{"formula": "C26H20N6O12", "sg": "P-1", "xc": "r2SCAN+rVV10", "formation energy [eV/atom]": -0.18}
{"formula": "C12H19Cl3O3Si2", "sg": "P-1", "xc": "r2SCAN+rVV10", "electrons per atom (filled shells, H 1s)": 0.6, "band centre from the valence band top (filled shells, H 1s) [eV]": -5.15, "electrons per atom (filled shells, Si 3p)": 1.4, "band centre from the valence band top (filled shells, Si 3p) [eV]": -4.22, "electrons per atom (filled shells, C 2p)": 3.0, "band centre from the valence band top (filled shells, C 2p) [eV]": -4.93}
{"formula": "monoclinic ThTe3", "sg": "#11", "case": "600 K", "xc": "r2SCAN+rVV10", "lattice thermal conductivity (a) [W/(m K)]": 0.99, "lattice thermal conductivity (b) [W/(m K)]": 1.3, "lattice thermal conductivity (c) [W/(m K)]": 0.28}
{"formula": "rhombohedral K2SnTeO6", "sg": "#146", "xc": "r2SCAN", "field gradient Vzz (Sn) [×10²¹ V/m²]": 4.37, "field gradient's asymmetry (Sn)": 0.00, "field gradient Vzz (Te) [×10²¹ V/m²]": 1.09, "field gradient's asymmetry (Te)": 0.00}
{"formula": "tetragonal CsCuO", "sg": "#139", "xc": "r2SCAN", "shear modulus [GPa]": 10, "Young's modulus [GPa]": 26}
{"formula": "rhombohedral Sc4MgZnAl2", "sg": "#166", "xc": "r2SCAN", "states at the Fermi level [per eV per atom]": 0.63}
{"formula": "YMnC2", "sg": "Cmcm", "xc": "r2SCAN", "formation energy [eV/atom]": -0.35}
{"formula": "orthorhombic CdTlSb", "sg": "#62", "case": "121Sb Mössbauer effect", "xc": "r2SCAN+rVV10", "isomer shift against InSb (Sb) [mm/s]": -0.34, "quadrupole coupling (Sb) [mm/s]": 0.91}
{"formula": "TaSiTe", "sg": "P4/nmm", "case": "neutral Si-on-Ta antisite, 24-atom cell", "xc": "r2SCAN", "density of states within about 0.4 eV of the Fermi level [states/eV per atom]": 0.380}
{"formula": "tetragonal CoAuSn4(101) surface", "sg": "#123", "case": "11.1 Å thin film", "xc": "r2SCAN+rVV10", "surface energy [J/m2]": 0.69}
{"formula": "tetragonal NiPtSnO6", "sg": "#102", "xc": "r2SCAN+U", "field gradient Vzz (Ni) [×10²¹ V/m²]": -1.25, "field gradient's asymmetry (Ni)": 0.47, "quadrupole coupling size (Ni) [MHz]": 4.89, "highest NQR line (Ni) [MHz]": 2.53, "field gradient Vzz (Sn) [×10²¹ V/m²]": 8.03, "field gradient's asymmetry (Sn)": 0.23}
{"formula": "Gd2O3", "sg": "Ia-3", "xc": "r2SCAN+U, at the ground state's structure", "estimated depth of Ce³⁺'s 5d level below the conduction band [eV]": 0.36}
{"formula": "orthorhombic RbCa2Cl5(100) surface", "sg": "#71", "case": "10.5 Å thin film", "xc": "HSE12", "calculated smallest direct gap [eV]": 5.811}
{"formula": "Li4NCl", "sg": "R-3m", "xc": "r2SCAN", "highest phonon frequency [cm-1]": 715, "highest longitudinal phonon frequency at gamma [cm-1]": 709, "mean phonon frequency [cm-1]": 346, "Debye temperature of the mean phonon frequency [K]": 664, "widest phonon gap [cm-1]": 0, "zero point energy [meV/atom]": 64.3}
{"formula": "M'-YTaO4", "xc": "r2SCAN", "field gradient Vzz (Y) [×10²¹ V/m²]": -4.36, "field gradient's asymmetry (Y)": 0.23, "field gradient Vzz (Ta) [×10²¹ V/m²]": -29.5, "field gradient's asymmetry (Ta)": 0.20, "quadrupole coupling size (Ta) [MHz]": 2260, "highest NQR line (Ta) [MHz]": 482}
{"formula": "tetragonal Zr2InSb2", "sg": "#127", "xc": "r2SCAN", "band centre from the Fermi level (filled shells, Sb 5s) [eV]": -9.67, "electrons per atom (filled shells, Sb 5p)": 3.5, "band centre from the Fermi level (filled shells, Sb 5p) [eV]": -2.98}